First-principles data

With r2SCAN, we obtain for CoO2 [Pnma] a formation energy of -1.1 eV atom⁻¹.
With revTPSS, we obtain for Heusler Pd<sub>2</sub>ZrAl a formation energy of -0.8 eV atom⁻¹.
Calculations on ordered Sr<sub>0.5</sub>Ca<sub>0.5</sub>PdGa [P-3m1] with r2SCAN+SOC yield a formation energy of -0.7 eV atom⁻¹.
Calculations on Cs1 Lu7 Se11 [Cmce] with r2SCANh yield a formation energy of -2.1 eV atom⁻¹.
With r2SCAN+U, we obtain for Cs2 Fe1 O5 Rb4 Zn1 [Cm] a formation energy of -1.4 eV atom⁻¹.
With PBEsol, we obtain for ordered NbCoSi<sub>0.5</sub>Ge<sub>0.5</sub> [P-4m2] a formation energy of -0.6 eV atom⁻¹.
With PBEsol, we obtain for Al5 Ga1 N6 [P31m] a formation energy of -1.3 eV atom⁻¹.
Calculations on B2 Bi1 Se4 [P4/nnc] with r2SCAN+rVV10 yield a formation energy of -0.3 eV atom⁻¹.
Calculations on Al2 Ga2 Lu1 N5 [R3m] with r2SCAN yield a formation energy of -1.1 eV atom⁻¹.
Calculations on As2 Se1 Te2 [R-3m] with rev-vdW-DF2 yield a formation energy of -0.1 eV atom⁻¹.
With PET-OMat-S (machine-learned potential), we obtain for tantalum arsenide [Pnma] a formation energy of -0.5 eV atom⁻¹.
Calculations on Cd3 Pb2 Sn1 Te6 [P3m1] with r2SCAN yield a formation energy of -0.4 eV atom⁻¹.
Calculations on a random substitutional alloy of Cu<sub>2</sub>Zn<sub>0.625</sub>Mg<sub>0.375</sub>SiS<sub>4</sub> [Pmn2<sub>1</sub>] with r2SCAN yield a formation energy of -0.7 eV atom⁻¹.
Calculations on In2 Sc3 Te6 [C2/m] with SevenNet-l3i5 (machine-learned potential) yield a formation energy of -0.9 eV atom⁻¹.
With r2SCAN, we obtain for ordered Ba<sub>0.5</sub>Sr<sub>0.5</sub>PbO<sub>3</sub> [I-42m] a formation energy of -1.9 eV atom⁻¹.
Calculations on As1 Rh1 Te1 [Pmn2<sub>1</sub>] with r2SCAN-L yield a formation energy of -0.5 eV atom⁻¹.
With r2SCAN+rVV10, we obtain for Bi1 N1 Te2 Th1 [P4/nmm] a formation energy of -1.1 eV atom⁻¹.
Calculations on B1 C1 Ta2 [P-6m2] with MS1 yield a formation energy of -0.2 eV atom⁻¹.
Calculations on Bi1 K1 Sn1 [P6<sub>3</sub>mc] with r2SCAN+rVV10 yield a formation energy of -0.3 eV atom⁻¹.
With rVV10, we obtain for C14 ScFe<sub>2</sub> a formation energy of -0.3 eV atom⁻¹.
With r2SCAN, we obtain for Fe3 Ge1 Ta2 [P6<sub>3</sub>/mmc] a formation energy of -0.2 eV atom⁻¹.
Calculations on NiAuTe [Pnma] with r2SCAN+rVV10 yield a formation energy of 0.0 eV atom⁻¹.
Calculations on Mo1 S2 Se2 Te2 W2 [P3m1] with LDA (remark: doubtful: it includes the strain energy of another functional's geometry) yield a formation energy of -0.6 eV atom⁻¹.
Calculations on Au1 Pt5 [P-62m] with LDA (remark: doubtful: it includes the strain energy of another functional's geometry) yield a formation energy of 0.1 eV atom⁻¹.
Calculations on BaSr2Pt [Cmcm] with r2SCAN+rVV10 yield a formation energy of -0.5 eV atom⁻¹.
Calculations on NbSb3(PO4)6 [R3] with r2SCAN yield a formation energy of -2.2 eV atom⁻¹.
Calculations on Na2 Np1 S4 Sc1 [P2/m] with r2SCAN yield a formation energy of -1.9 eV atom⁻¹.
With BLYP, we obtain for Cr1 Rh4 [I4/m] (remark: doubtful: it includes the strain energy of another functional's geometry) a formation energy of 0.0 eV atom⁻¹.
With HSEsol, we obtain for Al1 Be1 Ga1 Ge1 N4 [I-4] a formation energy of -0.9 eV atom⁻¹.
With r2SCAN, we obtain for scandium chloride [R-3] a formation energy of -2.4 eV atom⁻¹. As measured, ScCl3 (R-3) has a formation enthalpy of -925.1 kJ/mol, or -2.397 eV/atom (298 K).
With HSE06, we obtain for Ag1 Cu1 Sn1 Te4 Zn1 [I-4] (remark: doubtful: it includes the strain energy of another functional's geometry) a formation energy of -0.3 eV atom⁻¹.
Calculations on Cu1 Rh1 Ti6 [I4/mmm] with r2SCAN yield a formation energy of -0.2 eV atom⁻¹.